Simulation summary

DFT-r2SCAN run on sodium holmium titanium oxide NaHoTiO4 (P-42_1m, no. 113) (remark: 4f moments left out) finished: total magnetic moment = 0.00 μB per formula unit
DFT-r2SCAN run on LaYNi3 intermetallic (Cmcm, no. 63) finished: total magnetic moment = 0.00 μB per formula unit
HSEsol run on NbS2Cl2 (C2/m) finished: total magnetic moment = 0.00 μB per formula unit
DFT-r2SCAN run on Ti3Fe intermetallic (Cmcm, no. 63) finished: total magnetic moment = 0.00 μB per formula unit
DFT-r2SCAN run on TmPd4Al (I4/mmm) (remark: 4f moments left out) finished: total magnetic moment = 0.00 μB per formula unit
DFT-r2SCAN run on CaSiF6 (R3m, no. 160) finished: total magnetic moment = 0.00 μB per formula unit
DFT-PBEsol run on MoWMnAl intermetallic (F-43m, no. 216) (remark: another spin order may be lower) finished: total magnetic moment = 1.88 μB per formula unit
DFT-r2SCAN run on Li12Ag36Po5Te2 (P-3, no. 147) finished: total magnetic moment = 0.00 μB per formula unit
PBEsol+SOC run on molybdenum rhenium telluride MoReTe4 (P-6m2, no. 187) finished: total magnetic moment = 0.02 μB per formula unit
r²SCAN+rVV10 run on CoPS (P213) finished: total magnetic moment = 0.00 μB per formula unit
DFT-HSE06 run on lanthanum nickel oxide La9Ni5O19 (Fmm2, no. 42) (remark: the magnetic order is undecided) finished: total magnetic moment = 1.00 μB per formula unit
DFT-PBE run on Eu2IrH6Cl (R-3m) finished: total magnetic moment = 14.0 μB per formula unit